Calculated properties

Within r2SCAN+U, MoO(PO4) (space group Cc) is found to have a mean electron effective mass of 1.60 electron masses.
Within r2SCAN meta-GGA, Na5LiCl6 (space group C2/m) is found to have a mean electron effective mass of 0.42 electron masses.
Li$_2$OsO$_5$ (space group No. 9) was studied in r2SCAN meta-GGA, where its mean electron effective mass equals 8.00 electron masses.
Within DFT-LDA, WMo$_3$Se$_8$ (space group No. 187) ((0001) biaxial strain, ε = -3%) is found to have a mean electron effective mass of 0.44 electron masses.
Within r2SCAN meta-GGA, wolframite-type InTaO$_4$ is found to have a mean electron effective mass of 1.10 electron masses.
Nb$_2$RhIrSn$_2$ (space group No. 6) was studied in r2SCAN meta-GGA, where its mean electron effective mass equals 0.27 electron masses.
Cs2LiYI6 (space group Fm-3m) (-1% uniaxial strain along [110]) was studied in DFT (PBEsol), where its mean electron effective mass equals 0.81 electron masses.
Within r2SCAN+rVV10, PuF$_4$ (space group No. 69) is found to have a mean electron effective mass of 10.00 electron masses.
PdGaF$_5$ (space group No. 71) was studied in r2SCAN meta-GGA, where its mean electron effective mass equals 7.30 electron masses.
Within r2SCAN meta-GGA, Sr$_3$Y$_2$Ag$_2$O$_5$Se$_2$ (space group No. 139) is found to have a mean electron effective mass of 0.32 electron masses.
Within HSE06 hybrid DFT, In$_3$Ga$_4$PAs$_6$ (space group No. 8) is found to have a mean electron effective mass of 0.05 electron masses.
SnSiO$_4$ (space group No. 149) ((0001) biaxial strain, ε = -3%) was studied in r2SCAN meta-GGA, where its mean electron effective mass equals 0.59 electron masses.
Within r2SCAN meta-GGA, La$_2$Zn$_2$SbAsO$_2$ (space group No. 99) is found to have a mean electron effective mass of 0.22 electron masses.
Within r2SCAN+D3(BJ), C$_{20}$H$_8$S$_2$ (space group No. 14) is found to have a mean electron effective mass of 7.57 electron masses.
Within r2SCAN+rVV10, C2H6O2S (space group Cmcm) is found to have a mean electron effective mass of 0.78 electron masses.
Ca$_2$ZrSnO$_6$ (space group No. 25) was studied in HISS, where its mean electron effective mass equals 0.43 electron masses.
Within r2SCAN+rVV10, C$_{22}$H$_{28}$CoN$_2$O$_{10}$ (space group No. 2) is found to have a mean electron effective mass of 8.20 electron masses.
Within MN15-L, chalcopyrite AgAlSe$_2$ is found to have a mean electron effective mass of 0.18 electron masses.
Within rVV10, C$_4$H$_{12}$F$_4$O$_2$Se$_2$Sn$_2$ (space group No. 2) (at 0.5 GPa) is found to have a mean electron effective mass of 1.24 electron masses.
Na$_3$Ce$_2$ScS$_6$ (space group No. 12) was studied in r2SCAN meta-GGA, where its mean electron effective mass equals 1.10 electron masses.
In2H2SeS (space group P-1) (2 + 2 superlattice) was studied in mBEEF, where its mean electron effective mass equals 0.32 electron masses.
beta-FeSi$_2$ was studied in DFT (PBEsol), where its mean electron effective mass equals 5.36 electron masses.
Within r2SCAN+rVV10, CsKTcI$_6$ (space group No. 149) is found to have a mean electron effective mass of 14.00 electron masses.
Within r2SCAN meta-GGA, Ca4PdO6 (space group R-3c) is found to have a mean electron effective mass of 2.60 electron masses.
Ba$_2$CuF$_6$ (space group No. 12) was studied in r2SCAN meta-GGA, where its mean electron effective mass equals 40.00 electron masses.
Ac$_2$AsH$_2$Cl (space group No. 164) was studied in r2SCAN meta-GGA, where its mean electron effective mass equals 0.40 electron masses.
Within r2SCAN+U, MgMnO2 (space group Pmmn) is found to have a mean electron effective mass of 0.35 electron masses.
AlB$_4$N$_5$ (space group No. 160) was studied in LAK, where its mean electron effective mass equals 0.52 electron masses.
Within r2SCAN meta-GGA, LaHfSbO$_6$ (space group No. 149) is found to have a mean electron effective mass of 0.58 electron masses.
D-type Er$_2$S$_3$ was studied in r2SCAN meta-GGA, where its mean electron effective mass equals 0.63 electron masses.
Be$_2$CdSe$_2$Te (space group No. 36) was studied in r2SCAN-L, where its mean electron effective mass equals 0.39 electron masses.
Within r2SCAN meta-GGA, Bi$_4$NbO$_8$Br (space group No. 60) is found to have a mean electron effective mass of 0.37 electron masses.